First-principles data

With DFT-r2SCAN, we obtain for Pr₄O₈AsBr (space group No. 84) a V/N of 16.8 Å³ per atom. With DFT-r2SCAN, we obtain for V4Rh5Sb5 (space group I-4) a hull distance of 0.0 meV/atom, an E_coh of 4.65 eV/atom, a calculated density of 8.18 g/cm³ and an energy of formation including the spin-orbit interaction of -0.455 eV/atom. Calculations on Cu₂LiRbBr₄ (space group No. 23) with PET-OMAD-S (machine-learned potential) yield a B_0 of 11 GPa. With DFT-r2SCAN, we obtain for SrNi3 (space group R-3m) a worst-axis ρ_0λ of 72.5 ×10⁻¹⁶ Ω m² and a spin polarization P of the electric current of 56 %. With r2SCAN+rVV10, we obtain for Be₂ZnK₂Te₄ (space group No. 62) a V/N of 28.6 Å³ per atom. With DFT-r2SCAN, we obtain for G-phase Al₁₂Mn a B_0 of 82 GPa. Calculations on AuCsPSe₂S (space group No. 12) with r2SCAN+rVV10 yield an avg. Bader charge (Cs) of 0.82 e, an avg. Bader charge (Au) of -0.04 e, an avg. Bader charge (P) of 0.86 e, an avg. Bader charge (Se) of -0.35 e and an avg. Bader charge (S) of -0.95 e. With DFT-HSE06, we obtain for WLuSr₂O₆ (space group No. 12) ([100], [010] shear strain component = +6.75%) a density of states within about 0.2 eV of the Fermi energy of 0.309 states/eV per atom, an elastic strain energy of 8.451 meV/atom and a shear stress σ_s of 3.443 GPa. Calculations on double perovskite Mn₂LaBaO₆ with r2SCAN+U yield an ε_2 at 3 eV excluding the intraband (Drude) term of 1.0 and an ε_2 at 5 eV excluding the intraband (Drude) term of 5.0. With DFT-r2SCAN, we obtain for Mg₂BiSbO₆ (space group No. 146) (remark: signs depend on the cell's orientation) a r33 Pockels coefficient of -2.51 pm/V, a r51 Pockels coefficient of -1.46 pm/V, a r11 Pockels coefficient of -1.33 pm/V, a r41 Pockels coefficient of 0.92 pm/V, a r13 Pockels coefficient of 0.90 pm/V and a r22 Pockels coefficient of -0.06 pm/V. Calculations on Ir₆YGe₃Si (space group No. 187) with DFT-r2SCAN yield an unscreened Drude plasma frequency ħω_p of 2.80 eV, a smallest eigenvalue of the unscreened plasma frequency tensor of 2.56 eV, a lowest plasmon energy of 21.75 eV, an absorptance averaged over the solar spectrum in the opaque limit of 49 %, a fraction of daylight transmitted by a 10-nm-thick film of 24 % and a width of the photon-energy range with hyperbolic dispersion of 0.00 eV. With AM05, we obtain for TaLiO₂ (space group No. 156) (P3m1 site ordering, fraction of unlike pairs = 38%) a theoretical electronic band gap of 0.00 eV. Calculations on MnEuLi₃N₃ (space group No. 148) with DFT-r2SCAN yield a m_e* of 1.50 m_0. Calculations on Be₂ZnTe₃ (space group No. 9) with DFT-r2SCAN yield a Kurtz–Perry effective second-harmonic generation coefficient d_KP of 16.6 pm/V, a d_max for E(2ω) ∥ E(ω) of 23.1 pm/V and a nonlinear optical Miller delta δ_M of 0.069 pm/V. Calculations on Sr4CaZn (space group P4/mmm) with DFT-r2SCAN yield a second-order elastic constant C33 of 23.28 GPa, a second-order elastic constant C44 of 10.07 GPa, a Poisson's ratio from the Hill-averaged bulk and shear moduli of 0.278, a polycrystalline longitudinal elastic wave velocity v_l of 3.074 km s⁻¹, an isotropic aggregate V_S of 1.704 km s⁻¹ and a Debye temperature from elastic constants of 159.4 K. Calculations on Sr₄Rb₃CsSb₄ (space group No. 107) with DFT-HSE06 yield a directional harmonic mean hole mass ⟨1/m_h*⟩⁻¹ of 0.914 m_0, a modulus of rigidity (Hill average) of 6.99 GPa, a Young's modulus (Voigt–Reuss–Hill average) of 18.33 GPa, an E_mix (ref. RbSrSb and CsSrSb, both P4/nmm) of 1.162 meV/atom, a Poisson's ratio from the Hill-averaged bulk and shear moduli of 0.310 and a polycrystalline longitudinal elastic wave velocity v_l of 2.646 km s⁻¹.